First-principles data

Formula & Symmetry & Theory & K$_0$ [GPa] \\
\hline
FeGe$_2$O$_6$Zn & C2/c, monoclinic & r2SCAN+U & 112 \\
B$_2$Fe & P6$_3$/mmc, hexagonal & r2SCAN & 263 \\